First-principles data

Compound  Symmetry  Method  Remark  Result
Sb2OS2  P4/nmm, no. 129  r²SCAN+rVV10  -  volume of the conventional unit cell (10 atoms) 199.2 Å³
HfPtSSe3  Pm, no. 6  HSE06+D3  -  volume of the conventional unit cell 134.9 Å³; number of formula units Z 1; volume per atom 22.49 Å³
LaPd4AuSi  P4/mmm, no. 123  r2SCAN  -  volume of the conventional unit cell (Z = 1) 124.4 Å³
Hg2SeTe  Pmmn  PBEsol  -  volume of the conventional unit cell 200.3 Å³; number of atoms in the cell 8
ZrSn3Te8  P-3m1  rVV10  -  volume of the conventional unit cell (12 atoms) 393.6 Å³
TaAu5  C2/m, no. 12  r2SCAN  -  volume of the conventional unit cell (Z = 2) 211.7 Å³
HgSnSe3  P3m1, no. 156  PBE+D3(BJ)  -  volume of the conventional unit cell (5 atoms) 126.0 Å³; volume per atom 25.20 Å³
CaMnSi  P4/nmm, no. 129  MACE-MPA-0 (machine-learned potential)  doubtful: it relaxed to a cell whose proportions differ from the given one's by over 8%  volume of the conventional unit cell 124.5 Å³; number of atoms in the cell 6
La12ZnAl3  P4/mmm, no. 123  r2SCAN  -  volume of the conventional unit cell (16 atoms) 493.6 Å³
KRe3O2N4  Cm, no. 8  r²SCAN+rVV10  -  volume of the conventional unit cell (20 atoms) 297.6 Å³
Zn4GeTe5  Imm2, no. 44  r²SCAN+rVV10  -  volume of the conventional unit cell 595.6 Å³; number of atoms in the cell 20
AgTlTe  Pnma, no. 62  r2SCAN  -  volume of the conventional unit cell 341.9 Å³; number of formula units Z 4
K2TiMoO6  P4/mmm, no. 123  PBE  -  volume of the conventional unit cell 123.7 Å³; number of atoms in the cell 10
V3Cr4  R3m  PBEsol  -  volume of the conventional unit cell (hexagonal axes, 21 atoms) 247.8 Å³
BaNi3Se4  P21/c, no. 14  r2SCAN  -  volume of the conventional unit cell (64 atoms) 1396 Å³
K4BrF3  Pm-3m, no. 221  LDA  -  volume of the conventional unit cell 180.1 Å³; number of formula units Z 1